{"compound": "Pd2Ni", "space_group": "P-3m1", "method": "r2SCAN", "unit-cell volume (3 atoms) [Å³]": 41.58}
{"compound": "Fe2CoNi", "space_group": "Pmmm", "method": "MACE-MPA-0 (machine-learned potential)", "volume of the unit cell (4 atoms) [Å³]": 45.91, "volume per atom [Å³]": 11.48}
{"compound": "NaPbIrH6", "space_group": "F-43m, cubic", "method": "vdW-DF-cx", "volume of the conventional unit cell (Z = 4) [Å³]": 409.8, "volume per atom [Å³]": 11.38}
{"compound": "SbGa3Se6", "space_group": "P2_1/m, monoclinic", "method": "r2SCAN+D3(BJ)", "conventional cell volume [Å³]": 499.6, "number of formula units Z": 2, "volume per atom [Å³]": 24.98}
{"compound": "Ag2SnSe2S", "space_group": "Cmc2_1, orthorhombic", "method": "r2SCAN+rVV10", "cell volume V (24 atoms) [Å³]": 624.5}
{"compound": "B2 ScMg", "space_group": "Pm-3m, cubic", "method": "PBEsol", "unit cell volume (Z = 1) [Å³]": 45.23}
{"compound": "Y2Al", "space_group": "I4/mcm, tetragonal", "method": "MACE-MPA-0 (machine-learned potential)", "unit cell volume [Å³]": 332.9, "number of atoms in the cell": 12}
{"compound": "W2Re", "space_group": "I4/mmm, tetragonal", "method": "r2SCAN", "cell volume [Å³]": 93.54, "number of atoms in the cell": 6}
{"compound": "Rh3IrAl4", "space_group": "P4/mmm", "method": "MS2", "unit cell volume (8 atoms) [Å³]": 105.7, "volume per atom [Å³]": 13.21}
{"compound": "BaMg2CrH8", "space_group": "P-3m1", "method": "r2SCAN", "conventional cell volume [Å³]": 132.5, "number of formula units Z": 1, "volume per atom [Å³]": 11.04}
{"compound": "SrBi2O6", "space_group": "P-31m, trigonal", "method": "r2SCAN", "cell volume (Z = 1) [Å³]": 145.0, "volume per atom [Å³]": 16.11}
{"compound": "Na2CoFe2O5", "space_group": "Cc", "method": "r2SCAN", "unit cell volume (Z = 4) [Å³]": 516.8}
{"compound": "Ti3MoRu3Co", "space_group": "P4mm, tetragonal", "method": "HSE06", "remark": "doubtful", "cell volume [Å³]": 113.0, "number of atoms in the cell": 8}
{"compound": "cobalt monosilicide (CoSi)", "space_group": "F-43m, cubic", "method": "rSCAN", "unit cell volume (8 atoms) [Å³]": 129.5}
{"compound": "Tl3ReO2(CN)4", "space_group": "P-1, triclinic", "method": "r2SCAN", "cell volume V [Å³]": 284.1, "number of formula units Z": 1}
{"compound": "KTlPuCl6", "space_group": "Cc, monoclinic", "method": "r2SCAN+U", "unit cell volume [Å³]": 1088, "number of atoms in the cell": 36, "volume per atom [Å³]": 30.22}
{"compound": "In2Se", "space_group": "Fmm2", "method": "PBEsol", "unit cell volume (12 atoms) [Å³]": 318.4, "volume per atom [Å³]": 26.53}
{"compound": "tetramanganese nitride (Mn4N)", "space_group": "Pm-3m, cubic", "method": "PBE", "remark": "doubtful", "volume of the conventional unit cell [Å³]": 52.83, "number of atoms in the cell": 5}
{"compound": "scheelite-type zirconium orthogermanate", "method": "r2SCAN", "unit-cell volume [Å³]": 253.4, "number of atoms in the cell": 24, "volume per atom [Å³]": 10.56}
{"compound": "Ta2Zr5", "space_group": "I4/mmm, tetragonal", "method": "r2SCAN-L", "cell volume V (14 atoms) [Å³]": 306.5}
{"compound": "NiPdPt2O6", "space_group": "Pbam, orthorhombic", "method": "r2SCAN+U", "conventional cell volume [Å³]": 221.4, "number of atoms in the cell": 20, "volume per atom [Å³]": 11.07}
{"compound": "CaGa2Si2O8", "space_group": "C2/c", "method": "r2SCAN", "unit cell volume (Z = 8) [Å³]": 1401}
{"compound": "KO3Cl phase II", "space_group": "R3m, rhombohedral", "method": "revPBE", "remark": "doubtful: it relaxed to a cell whose proportions differ from the given one's by over 8%", "conventional cell volume (hexagonal axes) [Å³]": 298.0, "number of formula units Z": 3}
{"compound": "GaAl2N3", "space_group": "P3m1, trigonal", "method": "PBEsol", "unit-cell volume (Z = 1) [Å³]": 64.69}
{"compound": "CuAlTeSe", "space_group": "Cc, monoclinic", "method": "HSE06", "unit cell volume (Z = 4) [Å³]": 394.7}
{"compound": "Sr3OsN3", "space_group": "Cmcm, orthorhombic", "method": "r2SCAN", "unit cell volume (Z = 4) [Å³]": 514.1}
{"compound": "Sr5P3F", "space_group": "P6_3/mcm, hexagonal", "method": "r2SCAN+rVV10", "unit cell volume [Å³]": 454.7, "number of atoms in the cell": 18, "volume per atom [Å³]": 25.26}
{"compound": "Rb2NiPdF6", "space_group": "R3m, rhombohedral", "method": "r2SCAN+U", "unit cell volume (hexagonal axes, 60 atoms) [Å³]": 945.0}
{"compound": "triiron aluminide (Fe3Al)", "space_group": "Fm-3m, cubic", "method": "RPBE", "cell volume V [Å³]": 195.4, "number of formula units Z": 4, "volume per atom [Å³]": 12.21}
{"compound": "Ta3W5", "space_group": "P4/mmm, tetragonal", "method": "PET-MAD-S 1.6 (machine-learned potential)", "unit cell volume [Å³]": 132.9, "number of atoms in the cell": 8}
{"compound": "magnesium germanium diarsenide (MgGeAs2)", "space_group": "I-42d, tetragonal", "method": "HSEsol", "unit cell volume (16 atoms) [Å³]": 386.4, "volume per atom [Å³]": 24.15}
{"compound": "NbTiN2", "space_group": "P4/mmm, tetragonal", "method": "SevenNet-0 (machine-learned potential)", "unit cell volume [Å³]": 41.50, "number of formula units Z": 1}